With r²SCAN+rVV10, we obtain for Ba8Rh2N [C2/m, monoclinic] a plasma frequency of 1.33 eV, a rms Fermi velocity of 2.17 ×10⁵ m/s, a resistivity times mean free path of 64.4 ×10⁻¹⁶ Ω m², a lowest plasma frequency of 1.18 eV, a highest plasma frequency of 1.43 eV and a resistivity times mean free path along best axis of 56.4 ×10⁻¹⁶ Ω m². Calculations on Sr2FeCuSn4 [Amm2, orthorhombic] with r2SCAN yield a plasma frequency of 2.45 eV, a rms Fermi velocity of 3.74 ×10⁵ m/s, a resistivity times mean free path of 32.9 ×10⁻¹⁶ Ω m², a lowest plasma frequency of 1.51 eV, a highest plasma frequency of 3.20 eV and a resistivity times mean free path along best axis of 19.4 ×10⁻¹⁶ Ω m². Calculations on La2NiSn3 [Cm, monoclinic] with r2SCAN yield a plasma frequency of 1.67 eV, a rms Fermi velocity of 2.65 ×10⁵ m/s, a resistivity times mean free path of 50.3 ×10⁻¹⁶ Ω m², a lowest plasma frequency of 1.42 eV, a highest plasma frequency of 1.94 eV and a resistivity times mean free path along best axis of 39.7 ×10⁻¹⁶ Ω m². With r²SCAN+U, we obtain for LiV6O13 [C2/m, monoclinic] a plasma frequency of 0.73 eV, a rms Fermi velocity of 1.56 ×10⁵ m/s, a resistivity times mean free path of 172 ×10⁻¹⁶ Ω m², a lowest plasma frequency of 0.07 eV, a highest plasma frequency of 1.24 eV and a resistivity times mean free path along best axis of 61.4 ×10⁻¹⁶ Ω m². Calculations on ZrVCo4 [F-43m, cubic] with r2SCAN yield a plasma frequency of 2.96 eV, a rms Fermi velocity of 2.31 ×10⁵ m/s, a resistivity times mean free path of 14.5 ×10⁻¹⁶ Ω m² and a spin polarisation of current of -7 %. Calculations on BaGaAl3 [I4mm, tetragonal] with r2SCAN yield a plasma frequency of 3.62 eV, a rms Fermi velocity of 6.81 ×10⁵ m/s, a resistivity times mean free path of 27.2 ×10⁻¹⁶ Ω m², a lowest plasma frequency of 2.26 eV, a highest plasma frequency of 4.14 eV and a resistivity times mean free path along best axis of 21.5 ×10⁻¹⁶ Ω m². Calculations on Mg8Bi [I4/mmm, tetragonal] with r2SCAN yield a plasma frequency of 5.89 eV, a rms Fermi velocity of 8.99 ×10⁵ m/s, a resistivity times mean free path of 13.7 ×10⁻¹⁶ Ω m², a lowest plasma frequency of 5.59 eV, a highest plasma frequency of 6.47 eV and a resistivity times mean free path along best axis of 11.4 ×10⁻¹⁶ Ω m². Calculations on LaOsGe3 [I4mm, tetragonal] with r2SCAN yield a plasma frequency of 3.76 eV, a rms Fermi velocity of 5.29 ×10⁵ m/s, a resistivity times mean free path of 19.7 ×10⁻¹⁶ Ω m², a lowest plasma frequency of 3.25 eV, a highest plasma frequency of 4.61 eV and a resistivity times mean free path along best axis of 13.4 ×10⁻¹⁶ Ω m². With r2SCAN, we obtain for RhIr4 [I4/m, tetragonal] a plasma frequency of 9.04 eV, a rms Fermi velocity of 6.73 ×10⁵ m/s, a resistivity times mean free path of 4.32 ×10⁻¹⁶ Ω m², a lowest plasma frequency of 8.96 eV, a highest plasma frequency of 9.20 eV and a resistivity times mean free path along best axis of 4.26 ×10⁻¹⁶ Ω m². Calculations on Zr2WNi [P4/mmm] with r2SCAN yield a plasma frequency of 4.69 eV, a rms Fermi velocity of 4.34 ×10⁵ m/s, a resistivity times mean free path of 10.3 ×10⁻¹⁶ Ω m², a lowest plasma frequency of 4.30 eV, a highest plasma frequency of 4.87 eV and a resistivity times mean free path along best axis of 9.12 ×10⁻¹⁶ Ω m². With r2SCAN, we obtain for ScTi3Rh12 [P4/mmm, tetragonal] a plasma frequency of 5.25 eV, a rms Fermi velocity of 3.96 ×10⁵ m/s, a resistivity times mean free path of 8.16 ×10⁻¹⁶ Ω m², a lowest plasma frequency of 4.75 eV, a highest plasma frequency of 5.48 eV and a resistivity times mean free path along best axis of 7.52 ×10⁻¹⁶ Ω m². With r2SCAN, we obtain for Hf3V8In [R3m, rhombohedral] a plasma frequency of 2.31 eV, a rms Fermi velocity of 1.94 ×10⁵ m/s, a resistivity times mean free path of 20.4 ×10⁻¹⁶ Ω m², a lowest plasma frequency of 2.09 eV, a highest plasma frequency of 2.41 eV and a resistivity times mean free path along best axis of 19.0 ×10⁻¹⁶ Ω m². Calculations on Sc5IrPt2 [Pbam] with r2SCAN yield a plasma frequency of 2.26 eV, a rms Fermi velocity of 2.41 ×10⁵ m/s, a resistivity times mean free path of 26.3 ×10⁻¹⁶ Ω m², a lowest plasma frequency of 1.92 eV, a highest plasma frequency of 2.67 eV and a resistivity times mean free path along best axis of 22.1 ×10⁻¹⁶ Ω m². With r2SCAN, we obtain for Rh5Pt12Ag [C2/m, monoclinic] a plasma frequency of 4.72 eV, a rms Fermi velocity of 3.28 ×10⁵ m/s, a resistivity times mean free path of 8.60 ×10⁻¹⁶ Ω m², a lowest plasma frequency of 4.11 eV, a highest plasma frequency of 5.06 eV and a resistivity times mean free path along best axis of 7.63 ×10⁻¹⁶ Ω m². Calculations on WMoTeS3 [P3m1, trigonal] with r²SCAN+rVV10 yield a plasma frequency of 0.55 eV, a rms Fermi velocity of 1.96 ×10⁵ m/s, a resistivity times mean free path of 346 ×10⁻¹⁶ Ω m², a lowest plasma frequency of 0.00 eV, a highest plasma frequency of 0.68 eV and a resistivity times mean free path along best axis of 230 ×10⁻¹⁶ Ω m². Calculations on Sc5Se7 [C2/m, monoclinic] with r2SCAN yield a plasma frequency of 1.89 eV, a rms Fermi velocity of 3.69 ×10⁵ m/s, a resistivity times mean free path of 57.6 ×10⁻¹⁶ Ω m², a lowest plasma frequency of 0.82 eV, a highest plasma frequency of 2.89 eV and a resistivity times mean free path along best axis of 25.8 ×10⁻¹⁶ Ω m². Calculations on MnAu3 [I4/mmm, tetragonal] with r2SCAN yield a plasma frequency of 5.10 eV, a rms Fermi velocity of 7.93 ×10⁵ m/s, a resistivity times mean free path of 15.8 ×10⁻¹⁶ Ω m², a lowest plasma frequency of 3.66 eV, a highest plasma frequency of 5.69 eV and a resistivity times mean free path along best axis of 13.0 ×10⁻¹⁶ Ω m². Calculations on ZrTiSi2 [P21/m, monoclinic] with r2SCAN yield a plasma frequency of 2.56 eV, a rms Fermi velocity of 4.16 ×10⁵ m/s, a resistivity times mean free path of 32.3 ×10⁻¹⁶ Ω m², a lowest plasma frequency of 2.52 eV, a highest plasma frequency of 2.58 eV and a resistivity times mean free path along best axis of 30.6 ×10⁻¹⁶ Ω m². Calculations on CrMn4Co3 [P4/mmm] with r2SCAN yield a plasma frequency of 2.68 eV, a rms Fermi velocity of 2.47 ×10⁵ m/s, a resistivity times mean free path of 20.1 ×10⁻¹⁶ Ω m², a lowest plasma frequency of 2.38 eV, a highest plasma frequency of 2.82 eV and a resistivity times mean free path along best axis of 17.7 ×10⁻¹⁶ Ω m². With r2SCAN, we obtain for Y4NiSn8 [Pmm2] a plasma frequency of 3.72 eV, a rms Fermi velocity of 6.81 ×10⁵ m/s, a resistivity times mean free path of 25.5 ×10⁻¹⁶ Ω m², a lowest plasma frequency of 1.99 eV, a highest plasma frequency of 4.65 eV and a resistivity times mean free path along best axis of 16.6 ×10⁻¹⁶ Ω m². With r2SCAN, we obtain for TaRu3 [Pm-3m, cubic] a plasma frequency of 7.90 eV, a rms Fermi velocity of 5.96 ×10⁵ m/s and a resistivity times mean free path of 4.96 ×10⁻¹⁶ Ω m². Calculations on Ti5Zn2 [C2/m, monoclinic] with r2SCAN yield a plasma frequency of 1.99 eV, a rms Fermi velocity of 1.75 ×10⁵ m/s, a resistivity times mean free path of 23.3 ×10⁻¹⁶ Ω m², a lowest plasma frequency of 1.67 eV, a highest plasma frequency of 2.31 eV and a resistivity times mean free path along best axis of 18.1 ×10⁻¹⁶ Ω m². With r2SCAN, we obtain for NbCuAl [I4mm] a plasma frequency of 4.66 eV, a rms Fermi velocity of 5.37 ×10⁵ m/s, a resistivity times mean free path of 12.7 ×10⁻¹⁶ Ω m², a lowest plasma frequency of 2.59 eV, a highest plasma frequency of 5.40 eV and a resistivity times mean free path along best axis of 9.58 ×10⁻¹⁶ Ω m². Calculations on BaYCu10 [Pmmm, orthorhombic] with r2SCAN yield a plasma frequency of 4.66 eV, a rms Fermi velocity of 5.32 ×10⁵ m/s, a resistivity times mean free path of 13.4 ×10⁻¹⁶ Ω m², a lowest plasma frequency of 3.59 eV, a highest plasma frequency of 6.15 eV and a resistivity times mean free path along best axis of 8.58 ×10⁻¹⁶ Ω m².